Calculated properties

- RbK2OCl in P4/mbm: r2SCAN+rVV10 volume of the conventional unit cell (Z = 2) 271.0 Å³
- MgHg3STe3 in R3m: SevenNet-0 (machine-learned potential) volume of the conventional unit cell (hexagonal axes) 813.7 Å³, number of formula units Z 3
- ScCuIn in F-43m: WC volume of the conventional unit cell 236.9 Å³, number of formula units Z 4, volume per atom 19.75 Å³
- Sb2SeTe2 in P2_1/m: r2SCAN+D3(BJ) volume of the conventional unit cell 311.6 Å³, number of atoms in the cell 10
- L12 TaCo3 in Pm-3m: r²SCAN volume of the conventional unit cell (Z = 1) 46.74 Å³
- NaLi2SbBr6 in R3: r2SCAN+rVV10 volume of the conventional unit cell (hexagonal axes) 809.1 Å³, number of atoms in the cell 30
- Nb6Zn7 in R-3m: LDA volume of the conventional unit cell (hexagonal axes) 574.8 Å³, number of formula units Z 3, volume per atom 14.74 Å³
- AcMo(BO3)2 in R-3: r2SCAN+U volume of the conventional unit cell (hexagonal axes, Z = 3) 373.5 Å³